Calculated properties

Within r²SCAN, Co5Se4 in R3m is found to have a unit cell volume (hexagonal axes) of 1034 Å³ and a number of atoms in the cell of 54. Within r²SCAN, AgBSe2 in C2/c is found to have a volume of the unit cell (16 atoms) of 305.3 Å³. Within vdW-DF2, ScLaOS2 in P4/nmm is found to have a unit cell volume of 219.5 Å³, a number of atoms in the cell of 10 and a volume per atom of 21.95 Å³. SnPdAu2 in Fm-3m was studied in SevenNet-0 (machine-learned potential), where its volume of the unit cell (16 atoms) equals 302.1 Å³ and its volume per atom equals 18.88 Å³.